Computed values

Calculations on B4 Ba2 Ir1 Os3 (space group P$\bar{4}$m2, no. 115) with r²SCAN yield a V/N of 18.3 Å³/atom. With r²SCAN, we obtain for LaMg2Sn (space group P4/mmm) a 450 nm reflectance of 54 %, a 550 nm reflectance of 61 %, a 633 nm reflectance of 62 % and a 650 nm reflectance of 61 %. Calculations on Cl6 K2 Ru1 Tl1 (space group P$\bar{1}$, no. 2) with r2SCAN+rVV10 yield a magnetization M of 0.00 μB/atom. Calculations on TiV3 (space group Cmmm) with GGA-PBEsol yield a formation energy from the elements of 0.06 eV per atom. Calculations on SrMg2Zn9 (space group R-3m) with r²SCAN yield an Im ε$_{inter}$ at ħω = 0.5 eV of 107, an Im ε$_{inter}$ at ħω = 0.75 eV of 73, an Im ε$_{inter}$ at ħω = 1 eV of 59, an Im ε$_{inter}$ at ħω = 1.25 eV of 44, an Im ε$_{inter}$ at ħω = 1.5 eV of 37 and an Im ε$_{inter}$ at ħω = 2 eV of 37. With r²SCAN, we obtain for La2AgAl2 (space group C2/m) a La 5d partial density of states at the Fermi level per eV per La atom of 0.81, a La 4f partial density of states at the Fermi level per eV per La atom of 0.097, an Ag 4d partial density of states at the Fermi level per eV per Ag atom of 0.044 and an Al 3p partial density of states at the Fermi level per eV per Al atom of 0.26. Calculations on Ca3 Cr2 O12 Ti3 (space group Ia$\bar{3}$d, no. 230) (at 300 K) with r2SCAN+U yield a median heat-carrier MFP of 40 nm, a median group velocity of heat-carrying phonons of 3.9 km s⁻¹ and a median τ of heat-carrying phonons of 9.1 ps. Calculations on Ba1 In3 Ni2 (space group Cmcm, no. 63) with r²SCAN yield a Ni quadrupolar coupling magnitude of 4.89 MHz and a highest pure quadrupole resonance frequency of nickel of 2.46 MHz.